Simulation summary

NaCl-type SnS; r2SCAN with spin-orbit coupling; inversion energy by r2SCAN (negative if inverted): -0.64 eV